First-principles data

compound; symmetry; system; method; remark; computed band gap Eg [eV]
SmNdK2S4; P2/m, No. 10; -; r²SCAN+rVV10; 4f levels left out; 2.53
HfCaN2; R-3m, No. 166; -; r2SCAN meta-GGA; -; 0.88
Au5Ni4; I4/mmm, No. 139; -; DFT (PBEsol); -; 0.00
Bi6TeO12; R-3, No. 148; -; an optimally tuned hybrid with spin-orbit coupling; -; 3.53
BaPt4Si4; I4/m; (100) surface, 12.7 Å film; r²SCAN+SOC; -; 0.00
InAgGeS4; I-4, No. 82; -; GW (G₀W₀@PBEsol); -; 2.59
half-Heusler RhHfSb; F-43m, No. 216; -; HSE06 hybrid DFT; -; 1.47
BaSrHfSnO6; F-43m; -; HSE06 hybrid DFT; -; 5.81
Cu4Pd3Ir; P4/mmm, No. 123; -; PBEsol+SOC; -; 0.00
MgSr2P2; Cmc2_1, No. 36; -; HSE06 hybrid DFT; -; 1.99
HgCdMg4S6; P1, No. 1; -; HSE06 hybrid DFT; -; 3.16
Cs3SO4H; P-43m, No. 215; -; DD-PBE0; -; 5.54